Simulation summary

Ba(ClO<sub>3</sub>)<sub>2</sub> (barium chlorate) [Fdd2] by HSE06 -> calculated VBM–CBM gap 7.13 eV
FO<sub>3</sub>TiY [C2/m], holes by HSE06 + spin-orbit coupling -> thermopower S with 1e+18 carriers/cm³ at room temperature 769 μV/K, thermopower S with 1e+19 carriers/cm³ at room temperature 571 μV/K, thermopower S with 1e+20 carriers/cm³ at room temperature 373 μV/K, thermopower S with 1e+21 carriers/cm³ at room temperature 179 μV/K
HgTeCl [P-1], sheet, 3 layers by HSE06+D3 -> CBM depth below vacuum 4.24 eV
Cd<sub>3</sub>F<sub>2</sub>O<sub>4</sub>Si [Pnma] by HSE06 -> calculated VBM–CBM gap 3.68 eV
B2 AgMg, (111) facet, outermost layer half a layer of Ag, subsurface Mg by r2SCAN -> out-of-plane displacement of outer silver atoms (positive away from the slab centre) -0.41 Å
CsPaB2O6 [Pmn21] by r2SCAN -> V/N 17.2 Å^3/atom
Br<sub>4</sub>GdI<sub>2</sub>Li<sub>3</sub> [C2] by HSE06 -> calculated VBM–CBM gap 4.02 eV
Cd<sub>4</sub>I<sub>3</sub>P<sub>2</sub> [Pbca] by vdW-DF2 -> calculated smallest direct band-gap energy E<sub>g</sub>,dir 0.95 eV
Y<sub>3</sub>Cu<sub>4</sub>Sn<sub>4</sub> intermetallic [Immm], (011) facet, outermost layer YCu, subsurface Sn by r2SCAN -> specific surface energy 1.02 J/m²
BiTi8O7 [Cmmm], neutral O vacancy, site 4j at 0 0.18 0.5, O-rich by r2SCAN -> E<sub>f</sub> (unrelaxed) 5.95 eV
YHfRhIr [F-43m] by r2SCAN -> wavelength at the reflectance minimum 430 nm, R<sub>min</sub> at the reflectivity dip 31 %
C<sub>4</sub>H<sub>5</sub>LiO<sub>6</sub> (lithium bitartrate) [P2<sub>1</sub>] by r²SCAN and r²SCAN+rVV10 -> static dielectric constant ε<sub>0</sub> 4.0
Ba<sub>2</sub>Ag<sub>3</sub>InAl<sub>4</sub> intermetallic [P-4m2] by r2SCAN -> ρλ along the worst axis 36.9 ×10⁻¹⁶ Ω m²
Br<sub>2</sub>Cl<sub>4</sub>Rb<sub>2</sub>Th [I4/mmm] by r²SCAN+rVV10 -> calculated VBM–CBM gap 4.84 eV
cesium cadmium lead arsenide (CsCdPbAs<sub>2</sub>) [C2/m] by r²SCAN+rVV10 -> avg. Bader charge (Cs) 0.71 e, avg. Bader charge (Cd) 0.48 e, avg. Bader charge (Pb) 0.35 e, avg. Bader charge (As) -0.77 e
C<sub>5</sub>Mg<sub>2</sub>O<sub>4</sub>Si<sub>5</sub> [P3m1] by r²SCAN+rVV10 -> volumetric mass density 3.31 g cm⁻³, E<sub>hull</sub> (compound itself excluded from the hull) 79 meV atom⁻¹, cohesive energy per atom 6.30 eV/atom